AlMo6Ge (space group #200) | r2SCAN meta-GGA | B0: 244 GPa